DFT results

Task: estimate the r2SCAN+rVV10 result for amorphous Sn0.54In0.46O1.77 (remark: a learned potential made the glass).
Answer: electronic dielectric constant 4.36 and εs 15.6